First-principles data

Q: What does DFT (r2SCAN) give for BaPa2O6 (No. 164)?
A: The effective hole mass parallel to the ab plane is 3.2 m0 and the m*h,∥c is 1.8 m0.

Q: What does DFT (r2SCAN) give for Hg2SnSiP4 (No. 82)?
A: The effective hole mass parallel to the ab plane is 0.54 m0 and the m*h,∥c is 0.41 m0.

Task: estimate the r2SCAN+rVV10 result for C10H12N2NiO6S2 (No. 2).
Answer: valence-band hole effective mass at an angle of 18° to the reciprocal axis c* 1.9 m0, hole effective mass at 18° from the b axis 4.5 m0 and mh at 8° to the (100) plane normal 15 m0

Q: What does r2SCAN+rVV10 give for K2LaCl5 (Pnma)?
A: The hole effective mass along the a axis is 1.4 m0, the hole effective mass along [010] is 45 m0 and the m*h,∥c is 46 m0.

Task: estimate the r2SCAN+U result for NiAu2GaO6 (No. 15).
Answer: hole effective mass along [010] 1.3 m0, mh at 9° to [100] 5.2 m0 and valence-band hole effective mass at an angle of 9° to the reciprocal axis c* 7.8 m0

Task: estimate the r2SCAN+rVV10 result for TlCdBr3 (No. 62).
Answer: hole effective mass along [010] 0.71 m0, hole effective mass along the a axis 1.1 m0 and m*h,∥c 3.7 m0

Task: estimate the r2SCAN+rVV10 result for GdBi3O4Br4 (No. 99).
Answer: effective hole mass parallel to the ab plane 1.3 m0

Task: estimate the r2SCAN+rVV10 result for Cs3LaY2S6 (No. 12).
Answer: hole effective mass along the a axis 0.93 m0, hole effective mass along [010] 0.94 m0 and hole effective mass mh* normal to the (001) plane 4.1 m0

Task: estimate the DFT (r2SCAN) result for LiBaB9O15 (No. 161).
Answer: effective hole mass parallel to the ab plane 31 m0 and m*h,∥c 17 m0

Task: estimate the r2SCAN+rVV10 result for C12H24N3O12Tb (No. 146).
Answer: effective hole mass parallel to the ab plane 30 m0 and m*h,∥c 10 m0

Q: What does DFT (r2SCAN) give for TlCuZrS3 (No. 63)?
A: The hole effective mass along the a axis is 0.34 m0 and the m*h,∥c is 0.90 m0.

Q: What does r2SCAN+U give for Co3OF5 (P-1)?
A: The hole effective mass along a direction 2° from [10−1] is 5.9 m0 and the hole effective mass at 7° from the normal to the ac plane is 22 m0.

Task: estimate the DFT (r2SCAN) result for Ac3CuGa2O9 (No. 164).
Answer: effective hole mass parallel to the ab plane 1.1 m0 and m*h,∥c 11 m0

Q: What does r2SCAN+rVV10 give for Li2BaGeTeSe3 (No. 8)?
A: The hole effective mass along a direction 15° from [101] is 0.51 m0, the hole effective mass along [010] is 0.74 m0 and the hole effective mass along a direction 2° from [10−1] is 1.5 m0.

Q: What does r2SCAN+rVV10 give for RbKSbF5 (Cmcm)?
A: The m*h,∥c is 6.3 m0, the hole effective mass along [010] is 15 m0 and the hole effective mass along the a axis is 19 m0.

Task: estimate the r2SCAN+rVV10 result for C9H10ClNO (No. 2).
Answer: mh at 9° to [100] 2.5 m0, effective hole mass along a direction tilted 16° from the c axis 8.9 m0 and hole effective mass at 6° from the normal to the ac plane 42 m0